Calculated properties

MnAl2 (Cmcm), point defect Zn(Al) (next to 6 Al and 6 Mn), substituted fraction x = 1/24; r2SCAN+rVV10 (remark: not the ground state); mean density of states in a window of roughly ±0.4 eV centred on EF 0.439 states/eV per atom; near-EF spin polarization -31.27 %; net magnetic moment of the simulation cell (spin only) 29.08 μ_B; maximum local spin moment 2.830 μ_B
Pd8SbP2 (C2/m), point defect Ag(Pd) (site 3 of 3), Ag doping level: 12.5%; DFT (PBEsol); mean density of states in a window of roughly ±0.4 eV centred on EF 0.373 states/eV per atom
Ta2TiNb3Pt2 (C2); r2SCAN meta-GGA; mean density of states in a window of roughly ±0.4 eV centred on EF 0.803 states/eV per atom; ΔE_mix vs. R32 Ta3Nb3Pt2 and R32 Ti3Nb3Pt2 -10.74 meV/atom
indium monobismuthide (P4/nmm), point defect P(Bi), P doping level: 25%; MS-PBEl; mean density of states in a window of roughly ±0.4 eV centred on EF 0.365 states/eV per atom
Sc6AgTeSe (P-62m); r2SCAN meta-GGA; mean density of states in a window of roughly ±0.4 eV centred on EF 0.970 states/eV per atom
TaNbS (P4mm), (1,1) superlattice; r2SCAN meta-GGA; mean density of states in a window of roughly ±0.4 eV centred on EF 0.503 states/eV per atom
Ge6Si5C3 (Cm), neutral Ge interstitial, 28-atom cell; HISS; mean density of states in a window of roughly ±0.4 eV centred on EF 0.070 states/eV per atom
Zr3IrN (Cmcm), Sn substituting for Zr (15-fold site), 1 in 18; HSE06 hybrid DFT; mean density of states in a window of roughly ±0.4 eV centred on EF 0.409 states/eV per atom